Calculated properties

At the r2SCAN level, Ga₃Mo₄Ti₂C₃ in C2/c, no. 15 shows a titanium 3d occupation number per atom of 2.9, a titanium 3d band centre (filled states only, Fermi level at zero) of -2.80 eV, a molybdenum 4d occupation number per atom of 5.1, a molybdenum 4d band centre (filled states only, Fermi level at zero) of -3.51 eV, a gallium 4s occupation number per atom of 1.1 and a gallium 4s band centre (filled states only, Fermi level at zero) of -6.69 eV.
According to PBEsol, YCsTeSe in R3m, no. 160 has a formation energy from the elements of -1.57 eV/atom.
According to r2SCAN+rVV10, Sr(OH)I·4H₂O in P-1, no. 2 has an energy above the convex hull of 0.0 meV per atom, a cohesive energy per atom of 3.76 eV/atom, a density of 2.88 g/cm3 and a formation energy per atom including spin-orbit coupling of -1.340 eV/atom.
At the r2SCAN level, Al₃ScY₂ in P4/mmm, no. 123 shows a stiffness matrix element C11 of 88.7 GPa, a stiffness matrix element C12 of 61.1 GPa, a stiffness matrix element C13 of 56.9 GPa, a stiffness matrix element C33 of 98.4 GPa, a stiffness matrix element C44 of 76.3 GPa and a stiffness matrix element C66 of 76.6 GPa.